Simulation summary

4Hc-TaSe2 in P63mc, Hf substituting for Ta (site 1 of 2), 1 in 16 | optPBE-vdW (remark: doubtful: it includes the strain energy of another functional's geometry) | substitution energy -0.92 eV
Cu2ZnB2O6 in P21/c | r2SCAN shifted to the HSE06 gap | threshold energy for direct absorption of 1 per micrometer 4.05 eV | calculated absorption onset energy minus bandgap 0.07 eV | threshold energy for direct absorption of 10 per micrometer 4.11 eV | 589 nm absorption coefficient due to k-conserving transitions 0.00 per μm | theoretical maximum power conversion efficiency of a 0.5 μm thick solar cell from direct absorption 0.0 %
Rh6Zn5Sn in Cmmm | r2SCAN | ⟨q_Bader⟩(Rh) -0.53 e | ⟨q_Bader⟩(Zn) 0.47 e | ⟨q_Bader⟩(Sn) 0.83 e
Hf2PbC in P63/mmc, -0.75% biaxial strain in the (0001) plane | r2SCAN | mean density of states in a window of roughly ±0.2 eV centred on EF 0.373 states/eV per atom | strain energy per atom 1.907 meV per atom | mean in-plane stress σ∥ (positive = tensile) -2.216 GPa